Calculated properties

Crystal & Space group & Functional & Remark & Result \\
\hline
tetragonal La$_{3}$Se$_{2}$S & I4/mmm, No. 139 & r2SCAN+rVV10 & - & shear modulus 36.4 GPa; Young's modulus 94.7 GPa; Poisson ratio 0.30; density 6.18 g/cm³; hydrostatic bulk modulus 79.1 GPa; universal anisotropy index 3.3 \\
cubic TiW$_{3}$ & Fm$\bar{3}$m, No. 225 & DFT (r2SCAN) & - & mean Bader charge (Ti) 1.23 e; mean Bader charge (W) -0.41 e \\
orthorhombic Sr$_{3}$TeO$_{4}$Br$_{2}$ & Amm2, No. 38 & DFT (r2SCAN) & - & nearest neighbours (Te–O) 1.99 Å; nearest neighbours (Sr–O) 2.42 Å; nearest neighbours (Sr–Br) 3.31 Å \\
Sr3Cu9Ga2 & Immm & DFT (r2SCAN) & - & interband ε2 (3 eV) 6.2; interband ε2 (5 eV) 4.4 \\
TiSnO4 & I41md & derived from a search for surface states (r2SCAN) & - & share of the crystal's semilocal gap that the face keeps 86 % \\
NdIrP & I41md & DFT (PBEsol) & - & energy of formation -1.17 eV/atom \\
monoclinic PtPdIn & C2/m, No. 12 & DFT (PBEsol) & - & energy of formation -0.47 eV/atom \\
amorphous silicon-arsenic-selenium (37 at.% Si, 33 at.% As and 30 at.% Se) & - & r2SCAN+rVV10 & a learned potential made the glass & density 3.720 g/cm³; Young's modulus 33.174 GPa; mean coordination 3.057; mean bond length 2.368 Å; formation energy -0.114 eV/atom \\
orthorhombic Ce$_{2}$Ni$_{7}$P$_{4}$ & Pmn2$_{1}$, No. 31 & DFT (r2SCAN) & - & net moment 0.00 μB/atom \\
monoclinic V$_{2}$Pd$_{6}$Au & C2/m, No. 12 & DFT (r2SCAN) & - & states at the Fermi level per eV per atom of its element (V 3d) 1.47; states at the Fermi level per eV per atom of its element (Pd 4d) 0.35; states at the Fermi level per eV per atom of its element (Au 5d) 0.11 \\
tetragonal Zr$_{3}$Au$_{4}$ & I4/mmm, No. 139 & DFT (r2SCAN) & - & shear modulus 58.9 GPa; Young's modulus 156 GPa; Poisson ratio 0.32; density 13 g/cm³; hydrostatic bulk modulus 147 GPa; universal anisotropy index 1.0 \\
hexagonal ScZrIn & P6$_{3}$/mmc, No. 194 & DFT (r2SCAN) & - & nearest neighbours (Sc–In) 2.90 Å; nearest neighbours (Zr–Zr) 3.11 Å \\